Calculated properties

| formula | space group | case | method | electronic heat capacity coefficient γ [mJ/(mol K²)] | observed |
|---|---|---|---|---|---|
| MoWAu4 | Amm2 | - | PBEsol+DMFT | 14.148 | - |
| CrSi | P213 | - | PBEsol+DMFT | 9.074 | - |
| D0a TiCu3 | - | - | PBEsol+DMFT | 7.872 | - |
| TiWS2Te2 | P3m1 | - | PBEsol+DMFT | 5.022 | - |
| Fe3Sn2 | No. 166 | uniaxial [0001] strain of +2% | PBEsol+DMFT | 127.60 | - |
| TaPt2Ni | No. 139 | - | PBEsol+DMFT | 4.572 | - |
| Cr2C | No. 58 | - | PBEsol+DMFT | 8.676 | - |
| ReFeP | Pnma | (010) surface, 5.6 Å film | PBEsol+DMFT | 16.017 | - |
| CsCl-type CoSi | No. 221 | - | PBEsol+DMFT | 6.580 | CoSi (P213): Sommerfeld coefficient 1.3 mJ/(mol K²) |
| TiNb2As | No. 82 | - | PBEsol+DMFT | 7.812 | - |
| Mg3TiRh4 | No. 123 | - | PBEsol+DMFT | 7.960 | - |
| Cr2W5 | C2/m | -2.4% biaxial strain in the (010) plane | PBEsol+DMFT | 10.836 | - |